formula, theory, full-matrix-element electron mobility [cm²/Vs]
scheelite-type calcium selenate, "full matrix elements in PBEsol, on HSE06's bands", 40